With r2SCAN+U, we obtain for NiTiGeO5 (Cc) a total magnetic moment of 0.00 μB per formula unit.
With DFT-r2SCAN, we obtain for monoclinic MgO₆Zn₅ (C2/m) a total magnetic moment of 0.00 μB per formula unit.
Calculations on SrSn2P2 (R-3m) with DFT-PBE yield a total magnetic moment of 0.00 μB per formula unit.
With DFT-r2SCAN, we obtain for orthorhombic Mg₅Pd₆Y (Cmmm) a total magnetic moment of 0.00 μB per formula unit.
With DFT-r2SCAN, we obtain for Ba3Pd2Bi2S (P63/mmc) a total magnetic moment of 0.00 μB per formula unit.
Calculations on orthorhombic GaSb (Pbam) with r2SCAN+rVV10 yield a total magnetic moment of 0.00 μB per formula unit.
Calculations on cubic Mg₃Ni₂Sb (Fd3̄m) with DFT-r2SCAN yield a total magnetic moment of 0.00 μB per formula unit.
With DFT-r2SCAN, we obtain for monoclinic FeO₆Sc₂V (P2₁/c) (remark: another spin order may be lower) a total magnetic moment of 6.66 μB per formula unit.
Calculations on tetragonal Ce₂Pb₃Pt₄Zn (P4̄m2) with DFT (LDA) (remark: another spin order may be lower) yield a total magnetic moment of 1.33 μB per formula unit.
Calculations on tetragonal CoCs₂F₄ (I4/mmm) with PBE+U (remark: other calculations of this phase find no net moment) yield a total magnetic moment of 3.00 μB per formula unit.
Calculations on orthorhombic Au₂PtRa₂ (Cmcm) with DFT-r2SCAN yield a total magnetic moment of 0.00 μB per formula unit.
Calculations on half-Heusler MnNiSb (F4̄3m) with DFT-PBEsol yield a total magnetic moment of 4.00 μB per formula unit.
With DFT-r2SCAN, we obtain for hexagonal AsCoTi (P6̄2m) a total magnetic moment of 0.00 μB per formula unit.
With r2SCAN+rVV10, we obtain for rhombohedral GeI₃ (R3̄) a total magnetic moment of 0.00 μB per formula unit.
Calculations on hexagonal S₆Ta₂W (P6₃/mcm) with DFT-r2SCAN yield a total magnetic moment of 0.00 μB per formula unit.
Calculations on orthorhombic GeO₄V (Cmmm) with DFT-r2SCAN yield a total magnetic moment of 0.00 μB per formula unit.
With r2SCAN+rVV10, we obtain for RbPdPuS3 (P21/m) a total magnetic moment of 3.97 μB per formula unit.
With DFT-r2SCAN, we obtain for cubic CoCu₄Zr (F4̄3m) (remark: another spin order may be lower) a total magnetic moment of 1.21 μB per formula unit.
Calculations on rhombohedral Mg₂Ni₃Sn₂ (R3m) with r2SCAN+rVV10 yield a total magnetic moment of 0.00 μB per formula unit.
With DFT-r2SCAN, we obtain for Ag3PdF6 (P21/c) a total magnetic moment of 1.0 μB per formula unit.
Calculations on hexagonal Ga₂Mg₃Y (P6/mmm) with DFT-r2SCAN yield a total magnetic moment of 0.00 μB per formula unit.
Calculations on InCrFBr2 (P4/mmm) with vdW-DF2 (remark: other calculations of this phase find no net moment) yield a total magnetic moment of 4.0 μB per formula unit.
Calculations on rhombohedral CeCsI₆Na₂ (R3) with r2SCAN+U yield a total magnetic moment of 1.0 μB per formula unit.
Calculations on NiAs2O4 (P42/mbc) with r2SCAN+U yield a total magnetic moment of 0.00 μB per formula unit.